Computed values

When Zn(0001)/1L-PtSe2 is calculated with r2SCAN+rVV10, the work of separation without relaxation is 0.572 J/m2, the vertical separation dz at the interface is 2.93 angstrom, the WF of the contact is 4.28 eV and the E_vac(with sheet) − E_vac(without sheet) is 0.405 eV. We ran DFT-r2SCAN on orthorhombic La3 Pd1 (space group Cmcm, No. 63) and found that its mean atomic volume is 32 Å^3/atom. When tetragonal ordered In0.5Al0.5Sb (space group P-4m2, No. 115) is calculated with r2SCAN+rVV10 and r2SCAN, the maximum longitudinal piezoelectric stress coefficient is 0.10 C/m2, the maximum longitudinal piezoelectric strain coefficient is 1.4 pC/N, the maximum shear piezoelectric charge constant is 2.5 pC/N, the absolute value of the hydrostatic piezoelectric charge coefficient is 0.0 pC/N, the highest longitudinal piezoelectric coefficient g is 11.7 mV m/N and the maximum thickness-mode electromechanical coupling coefficient k_t² is 0.1 %. We ran DFT-r2SCAN on Na2NbReO6 (space group P21/c) and found that its Nb 4d partial density of states at the Fermi level per eV per Nb atom is 0.19, its Re 5d partial density of states at the Fermi level per eV per Re atom is 1.09 and its O 2p partial density of states at the Fermi level per eV per O atom is 0.11. When orthorhombic N2 Sn1 Zn1 (space group Pna21, No. 33) (at the lattice parameters of ZnGeN2) is calculated with WC, the calculated VBM–CBM gap is 0.7 eV. We ran r2SCAN+rVV10 on monoclinic Rb3 S4 Se1 (space group C2/m, No. 12) and found that its S–S nearest-neighbor distance is 2.05 angstrom, its minimum Se–S interatomic distance is 2.47 angstrom and its minimum Rb–S interatomic distance is 3.32 angstrom. We ran DFT-HSE06 on triclinic Co2 Mn3 Ni1 O24 P6 (space group P1, No. 1) and found that its size of the largest magnetic moment inside any cobalt atomic sphere is 2.69 μB, its size of the largest magnetic moment inside any manganese atomic sphere is 2.58 μB and its size of the largest magnetic moment inside any nickel atomic sphere is 1.73 μB. When orthorhombic ordered Mg0.75Cd0.25O (space group Pmn21, No. 31) is calculated with DFT-r2SCAN, the highest linear electro-optical (Pockels) coefficient is 3.53 pm/V, the maximum n³r is 21.7 pm/V and the largest n³r divided by the dielectric constant along the field is 2.88 pm/V. We ran DFT-r2SCAN on tetragonal Bi1 La2 Rh4 Sn3 (space group P-4m2, No. 115) and found that its small-sphere absorption in water over the 400–700 nm range is 21 μm²/μm³ and its small-sphere absorption in water over the 700–1350 nm range is 6.7 μm²/μm³. We ran r2SCAN+U on monoclinic Ca1 Fe1 La1 Mo1 O6 (space group Pc, No. 7) and found that its number of 5d electrons per lanthanum atom in filled states is 1.2, its barycentre of the filled part of the La 5d band referenced to the valence band edge Ev is -4.34 eV, its number of 4f electrons per lanthanum atom in filled states is 0.2, its barycentre of the filled part of the La 4f band referenced to the valence band edge Ev is -3.29 eV, its number of 3d electrons per iron atom in filled states is 5.7 and its barycentre of the filled part of the Fe 3d band referenced to the valence band edge Ev is -6.67 eV. We ran DFT-r2SCAN on ScMg3Pt12 (space group P4/mmm) and found that its shear modulus G is 90.1 GPa, its Young's modulus of elasticity is 236 GPa, its lateral contraction ratio ν is 0.31, its crystal density is 16.7 g/cc, its modulus of hydrostatic compression is 209 GPa and its universal elastic anisotropy (AU) is 0.43. We ran DFT-r2SCAN on substitutional In on the Ge/Si site at the C49-TiSi2(010)/Si0.5Ge0.5(001) interface (at a coverage of 0.81 × 10¹⁴ atoms cm⁻²) (remark: a nearly equal site gives another shift; the Fermi level reaches a band edge; an idealized interface; this method failed its lab check) and found that its change in the conduction-band Schottky barrier with dopant segregation (doped − undoped) is 0.12 eV. When oxygen substituting for phosphorus (O_P) in monoclinic P1 Sb1 Sr2 Zn1 (space group P21/m, No. 11) (at the chemical potential limit most favorable to the defect) is calculated with r2SCAN+rVV10 with HSE06 band edges, the defect formation energy with EF halfway between the VBM and CBM is 1.41 eV. When orthorhombic Cr5 Ir6 V1 (space group Immm, No. 71) is calculated with DFT-r2SCAN, the maximum ρλ over the transport axes is 17.1 ×10⁻¹⁶ Ω m². When Tb3DyN4 (space group Pm-3m) is calculated with DFT-HSE06 (remark: 4f levels left out), the calculated VBM–CBM gap is 0.8 eV. When triclinic As2 Be1 Mg1 P2 Pb1 Sn1 (space group P1, No. 1) is calculated with SevenNet-0 (machine-learned potential), the bulk modulus B0 is 50 GPa. When tetragonal Ca1 Cu2 La2 O7 (space group I4/mmm, No. 139) is calculated with DFT-r2SCAN, the spacing between the uppermost valence band and the next one of like spin is 0.00 eV. When triclinic C3 Cu2 S3 (space group P-1, No. 2) (absolute temperature 300 K) is calculated with DFT-r2SCAN, the phonon frequency at 50% of cumulative κ_lat (grain size 100 nm) is 74 1/cm and the phonon frequency at 90% of cumulative κ_lat (grain size 100 nm) is 274 1/cm. We ran DFT-HSE06 on the (101) tetragonal ordered ZnGe0.5Si0.5P2 surface (space group I-4, No. 82) (Zn-terminated, with P and Ge beneath, from the bulk band edges) and found that its E_vac − E_VBM is 5.1 eV. We ran r2SCAN+rVV10 on a film of MgPd(110) on Bi2SiO5(110) and found that its shortest distance across the interface is 1.97 angstrom and its interface dipole Δ is 1.71 eV. We ran r2SCAN+U+rVV10 on monoclinic Br3 Cu2 F1 (space group C2/m, No. 12) and found that its magnetic moment is 0.0 μ_B/atom. When Y3BS2 (space group Fddd) is calculated with DFT-r2SCAN, the small-sphere absorption in water over the 400–700 nm range is 17 μm²/μm³ and the small-sphere absorption in water over the 700–1350 nm range is 8.9 μm²/μm³. We ran DFT-r2SCAN on KNaPrTaO5 (space group P4/nmm) and found that its Frohlich constant for electrons is 3.80, its electron-polaron binding energy Eb is 198 meV, its electron effective mass including polaronic renormalisation is 2.2 mₑ, its hole Fröhlich coupling constant is 6.54 and its average LO phonon energy is 50 meV. We ran r2SCAN+rVV10 with HSE06 band edges on the wurtzite-type AlN(10−10)/Ca(111) interface and found that its φBn is 2.26 eV.